First-principles data

At the HSE06 hybrid DFT level, KYbFeO3 in Cmcm shows a calculated min. direct gap of 2.41 eV. At the HSE06 hybrid DFT level, K₈O₃Br₂ in C2/m shows a calculated min. direct gap of 2.12 eV and a calculated electronic band gap Eg with SOC included of 2.09 eV. According to HSE06 hybrid DFT, Li₃Na₅Cl₈ in R-3m has a calculated min. direct gap of 6.85 eV and a calculated electronic band gap Eg with SOC included of 6.80 eV. At the HSE06 hybrid DFT level, Nb3Se5Cl7 in P21/m (remark: it relaxed far from the starting structure) shows a calculated min. direct gap of 2.26 eV. Measurements on it find a band gap of 1.49 eV (monoclinic, 300 K). At the HSE06 hybrid DFT level, CaKBO₃ in C2/m shows a calculated min. direct gap of 4.76 eV and a calculated electronic band gap Eg with SOC included of 4.76 eV. According to r2SCAN+rVV10, Pu₂AgTl₃Se₆ in C2/m has a calculated min. direct gap of 0.30 eV and a calculated electronic band gap Eg with SOC included of 0.18 eV. According to HSE06 hybrid DFT, Pb5(AsO4)3Cl in P63/m has a calculated min. direct gap of 4.52 eV, a calculated electronic band gap Eg with SOC included of 3.97 eV and a calculated direct band gap with SOC of 4.17 eV. According to HSE06 hybrid DFT, TiCu₃NaTe₄ in P-43m has a calculated min. direct gap of 2.15 eV, a calculated electronic band gap Eg with SOC included of 1.84 eV and a calculated direct band gap with SOC of 2.15 eV. At the r2SCAN meta-GGA level, Zn₂LiRb₃F₈ in P-3m1 shows a calculated min. direct gap of 5.67 eV. According to r2SCAN+U, cubic perovskite CrLaO₃ has a calculated min. direct gap of 2.97 eV. Experimentally, CrLaO3 (Pnma) has a band gap of 3.21 eV (powder). According to HSE06 hybrid DFT, CaGa2O4 in P21/c has a calculated min. direct gap of 4.88 eV. At the HSE06 hybrid DFT level, HgCdTe2 in Cm shows a calculated min. direct gap of 0.73 eV, a calculated electronic band gap Eg with SOC included of 0.43 eV and a calculated direct band gap with SOC of 0.43 eV. At the r2SCAN meta-GGA level, KYbP2O7·2H2O in P21/c shows a calculated min. direct gap of 1.01 eV and a calculated electronic band gap Eg with SOC included of 0.82 eV. At the HSE06 hybrid DFT level, NiNa₆F₈ in Fm-3m shows a calculated min. direct gap of 6.52 eV. According to r2SCAN+U, Fe₂ZnO₃ in F222 has a calculated min. direct gap of 0.48 eV. At the HSE06 hybrid DFT level, K2HgSn in Cmcm shows a calculated min. direct gap of 0.54 eV, a calculated electronic band gap Eg with SOC included of 0.26 eV and a calculated direct band gap with SOC of 0.53 eV. According to HSE06 hybrid DFT, C₅H₆N₂O₅ in P-1 has a calculated min. direct gap of 3.69 eV and a calculated electronic band gap Eg with SOC included of 3.53 eV. According to r2SCAN+U, NiSnB₂O₆ in R-3 has a calculated min. direct gap of 4.28 eV and a calculated electronic band gap Eg with SOC included of 3.97 eV. According to HSE06 hybrid DFT, SnPbTe₂ in R-3m has a calculated min. direct gap of 0.72 eV and a calculated electronic band gap Eg with SOC included of 0.13 eV. At the r2SCAN+rVV10 level, C14H16O8S in P21 shows a calculated min. direct gap of 4.19 eV. According to r2SCAN+rVV10, TlBr₃ in C2/m has a calculated min. direct gap of 1.80 eV and a calculated electronic band gap Eg with SOC included of 1.68 eV. At the HSE06 hybrid DFT level, Y₂EuTe₄ in P2/m shows a calculated min. direct gap of 0.83 eV. According to HSE06 hybrid DFT, C₁₂H₁₈O₅ in P-1 has a calculated min. direct gap of 4.43 eV and a calculated electronic band gap Eg with SOC included of 4.44 eV. According to HSE06 hybrid DFT, InRuO4 in P2/c has a calculated min. direct gap of 2.29 eV.